Computed values

According to SevenNet-l3i5+D3(BJ) (machine-learned potential), K2RbTlCd2Si2S8 (P222) (remark: doubtful: the cell and its end members may not have kept one structure) has an alloy formation enthalpy from the I222 parent compounds KTlCdSiS₄ and KRbCdSiS₄ of 0.405 meV per atom.